LDA gives BaBi3 in Pm-3m, #221 a unit cell volume (4 atoms) of 126.4 Å³.